Ba₂La₃Cu₂CmO₁₀ (Amm2) was studied in r2SCAN+U, where its unit cell volume equals 541.4 Å³, its number of atoms in the cell equals 36 and its volume per atom equals 15.04 Å³. ordered Ga₀.₅Al₀.₅Sb (P4̄m2) was studied in DFT (LDA), where its unit cell volume (4 atoms) equals 112.3 Å³ and its volume per atom equals 28.09 Å³.